Simulation summary

At the r2SCAN+U level, Cr3B7O13Cl [#219] (calculated at 300 K) shows a 50% thermal conductivity accumulation frequency at 100 nm grain size of 160 cm⁻¹ and a 90% thermal conductivity accumulation frequency at 100 nm grain size of 711 cm⁻¹.
At the r2SCAN meta-GGA level, RhNdGe2 [#63] shows an elastic constant C11 of 157 GPa, an elastic constant C12 of 72.6 GPa, an elastic constant C13 of 75.7 GPa, an elastic constant C22 of 187 GPa, an elastic constant C23 of 108 GPa and an elastic constant C33 of 164 GPa.
According to DFT (PBEsol), CdPd7 [#225] ([110] axis strained uniaxially by +2.4%) (remark: without LO-TO splitting) has a maximum zone-center phonon frequency (no LO-TO splitting) of 229 cm⁻¹.
According to r2SCAN meta-GGA, Ag2HgSiS4 [Pmn21] has a low-frequency dielectric constant of 13.